Calculated properties

r2SCAN+rVV10 predicts that PaIBr6 [C2/m] has an electric field gradient (EFG) Vzz at protactinium nuclei of 26.9 ×10²¹ V/m², an EFG asymmetry (Pa) of 0.02, an electric field gradient (EFG) Vzz at iodine nuclei of 187 ×10²¹ V/m², an EFG asymmetry (I) of 0.01, an I quadrupolar coupling magnitude of 3104 MHz and a highest I NQR frequency of 931 MHz.